According to r2SCAN meta-GGA, AgCa2O6Ta [P2_1/m] has a total spin moment of 0.00 μB per formula unit.
At the r2SCAN meta-GGA level, NaO8PtS2 [C2/m] shows a total spin moment of 0.00 μB per formula unit.
According to r2SCAN meta-GGA, CsKPRb [P6_3mc] has a total spin moment of 0.00 μB per formula unit.
According to r2SCAN meta-GGA, HfMoN2 [Pnma] has a total spin moment of 0.00 μB per formula unit.